With r2SCAN, we obtain for SrSc<sub>2</sub>Se<sub>4</sub> (space group Fd-3m) an electron mass in the lightest direction of 0.77 mₑ, an electron mass in the heaviest direction of 0.77 mₑ, an electrons' distance to the next band at their edge of 0.00 eV, an electrons' least distance to the next band, among the states near their edge of 0.00 eV, a distance from the electrons' edge to the other spin's of 0.00 eV and a hole mass in the lightest direction of 2.55 mₑ.
Calculations on BaTe<sub>3</sub> (space group P-42<sub>1</sub>m) with r2SCAN yield an electron mass in the lightest direction of 0.48 mₑ, an electron mass in the heaviest direction of 1.83 mₑ, an electrons' distance to the next band at their edge of 0.41 eV, an electrons' least distance to the next band, among the states near their edge of 0.31 eV, a distance from the electrons' edge to the other spin's of 0.00 eV and a hole mass in the lightest direction of 1.42 mₑ.